DFT results

Crystal & Symmetry & Method & Result \\
\hline
As₄B₂GaIn & Cm & r2SCAN-L & unit cell volume 306.1 Å³; number of formula units Z 2; volume per atom 19.13 Å³ \\
AgAsCuO₄ & I-4 & PET-OMat-S (machine-learned potential) & unit cell volume (14 atoms) 199.4 Å³ \\
As₆Ca₅Sn₂ & Pbam & DFT-r2SCAN & unit cell volume (26 atoms) 670.3 Å³ \\
Ga₂In & I4/mmm & PET-OMat-S (machine-learned potential) & unit cell volume (6 atoms) 130.7 Å³ \\
Ba2InUS6 & Pmn21 & DFT-r2SCAN & volume of the unit cell (20 atoms) 518.0 Å³ \\
RbInF2Cl2 & P4/mmm & DFT-PBEsol & unit cell volume (Z = 1) 144.5 Å³ \\
SrGa2TiO6 & C2/c & DFT-r2SCAN & conventional cell volume (40 atoms) 559.6 Å³ \\
NV₂Zr & P4/nmm & PET-OMat-S (machine-learned potential) & cell volume 105.3 Å³; number of atoms in the cell 8 \\
Hf2FeRu & P4/mmm & DFT-r2SCAN & unit cell volume (Z = 1) 64.96 Å³ \\
wurtzite ZnO & P63mc & PET-MAD-S 1.6+D3(BJ) (machine-learned potential) & unit-cell volume (Z = 2) 46.74 Å³ \\
As₂GeNiO₆ & R3 & r2SCAN+rVV10 & unit cell volume (hexagonal axes, Z = 3) 385.5 Å³ \\
AlSSi & R-3m & r2SCAN+rVV10 & unit cell volume (hexagonal axes) 385.7 Å³; number of formula units Z 6 \\
SrW2S6 & C2/m & DFT-r2SCAN & unit cell volume (18 atoms) 429.5 Å³ \\
Hf₅Sn₂ & Cmcm & r2SCAN+rVV10 & unit cell volume (Z = 4) 619.9 Å³; volume per atom 22.14 Å³ \\
NaCu3Pt4O12 & Im-3 & DFT-r2SCAN & cell volume V (Z = 2) 415.2 Å³ \\
Pb₃SnTe₄ & P4/mmm & DFT (LDA) & unit cell volume 253.7 Å³; number of formula units Z 1; volume per atom 31.72 Å³ \\
NbO₅P & C2/c & PET-OMat-S (machine-learned potential) & unit cell volume 381.7 Å³; number of formula units Z 4 \\
SnCdSSe & P2/m & AM05 & cell volume (Z = 2) 188.6 Å³ \\
GaAl2PSb2 & P3m1 & DFT (LDA) & conventional cell volume 151.3 Å³; number of atoms in the cell 6 \\
K3PuO4(OH)2·2H2O & P21/c & DFT-r2SCAN & unit cell volume 434.2 Å³; number of atoms in the cell 36 \\
AlGa3O6 & R3 & DFT (LDA) & volume of the unit cell (hexagonal axes) 276.9 Å³; number of formula units Z 3 \\
BeCdHgSe₃ & P3m1 & DFT-PBEsol & volume of the conventional unit cell (Z = 1) 147.2 Å³ \\
MoNb₂S₂Ta & P4mm & DFT-PBEsol & unit cell volume (Z = 1) 96.72 Å³ \\
C₇Hf₃NNb₅ & Amm2 & DFT-PBE & cell volume V (Z = 2) 372.2 Å³ \\